We ran r2SCAN+rVV10 on RbSiH3 (rubidium silanide) (P2_1/m, #11) and found that its cell volume (Z = 2) is 176.0 Å³. When TaSbO5 (Pmmm) is calculated with PBEsol, the cell volume (Z = 2) is 193.3 Å³. When MgCoGe (P4/nmm) is calculated with PBEsol, the cell volume is 90.36 Å³ and the number of formula units Z is 2. When La5YO8(NO3)2 (Cmmm) is calculated with r²SCAN, the cell volume (Z = 4) is 1420 Å³. When TaGa2Al (P4/mmm, #123) is calculated with r²SCAN, the cell volume is 62.68 Å³ and the number of formula units Z is 1. When Cs3Ag2I (P4/mmm, #123) is calculated with rev-vdW-DF2, the cell volume is 277.2 Å³ and the number of atoms in the cell is 6. When RbPCl6 (C2/m, #12) is calculated with vdW-DF2 (remark: doubtful: it relaxed to a cell whose proportions differ from the given one's by over 8%), the cell volume is 460.2 Å³ and the number of atoms in the cell is 16. When PdNi (Imma, #74) is calculated with SevenNet-l3i5 (machine-learned potential), the cell volume (Z = 8) is 214.5 Å³. We ran r2SCAN+rVV10 on Cs3AsTe4 (Pnma, #62) and found that its cell volume is 1439 Å³, its number of atoms in the cell is 32 and its volume per atom is 44.98 Å³. We ran HSE06 on wurtzite-stannite Cu2CdSiSe4 and found that its cell volume (16 atoms) is 365.3 Å³. When zinc-blende ZnS (F-43m, #216) is calculated with PET-MAD-S 1.6 (machine-learned potential), the cell volume is 156.6 Å³, the number of formula units Z is 4 and the volume per atom is 19.58 Å³. When YS2 (P21/c) is calculated with r2SCAN-L, the cell volume is 240.1 Å³ and the number of formula units Z is 4. We ran r²SCAN on BaCo4N2 (P-1, #2) and found that its cell volume (21 atoms) is 301.3 Å³ and its volume per atom is 14.35 Å³. When In2ScTi5Ag4 (I4/mmm) is calculated with r²SCAN, the cell volume (Z = 2) is 438.6 Å³. We ran r²SCAN on FeSbTe (P21/c) and found that its cell volume is 246.0 Å³ and its number of formula units Z is 4. We ran EAM (force field) on Co2NiCu2 (R-3m, #166) and found that its cell volume (hexagonal axes) is 170.4 Å³ and its number of atoms in the cell is 15. We ran PBEsol on SeCl4 (selenium tetrachloride) (C2/c, #15) and found that its cell volume (80 atoms) is 2406 Å³. When Na2CdPb (F-43m, #216) is calculated with LDA, the cell volume (Z = 4) is 365.4 Å³. We ran HSE06 on Ni4HgSb (C2/m, #12) and found that its cell volume is 163.0 Å³ and its number of formula units Z is 2. We ran SevenNet-0 (machine-learned potential) on cubic double perovskite Ba2CaMoO6 and found that its cell volume is 614.5 Å³, its number of formula units Z is 4 and its volume per atom is 15.36 Å³. When CrUF6 (C2/m) is calculated with r2SCAN+U, the cell volume is 296.3 Å³ and the number of formula units Z is 2. We ran PBEsol on Hf2LuCo9 (R-3m, #166) and found that its cell volume (hexagonal axes, Z = 3) is 460.6 Å³. When La18Ir3CoNi2 (P-1, #2) is calculated with PBEsol, the cell volume is 782.0 Å³ and the number of formula units Z is 1. We ran r²SCAN on BaLaNbVO6 (C2/m, #12) and found that its cell volume is 522.4 Å³ and its number of atoms in the cell is 40. When GaAl2P3 (Immm) is calculated with PBEsol, the cell volume is 194.1 Å³ and the number of formula units Z is 2. When TaSi3C2Ge2 (Cm, #8) is calculated with PBE, the cell volume is 235.0 Å³ and the number of formula units Z is 2. When cubic indium nitride is calculated with GFN1-xTB (tight binding), the cell volume (8 atoms) is 139.3 Å³ and the volume per atom is 17.42 Å³. We ran WC on Li2O (lithium oxide) (Pn-3m, #224) and found that its cell volume is 73.90 Å³ and its number of formula units Z is 2. When SiSn (P6_3mc, #186) is calculated with MS-PBEl, the cell volume is 440.9 Å³, the number of formula units Z is 8 and the volume per atom is 27.56 Å³. When Ta5MnFe4 (P4/mmm, #123) is calculated with r²SCAN, the cell volume (Z = 1) is 142.9 Å³ and the volume per atom is 14.29 Å³. We ran r²SCAN on Ba5LaTh25P32 (P2/m, #10) and found that its cell volume (Z = 1) is 1729 Å³. We ran r²SCAN on Ta3NbP4 (P3m1, #156) and found that its cell volume (8 atoms) is 157.3 Å³.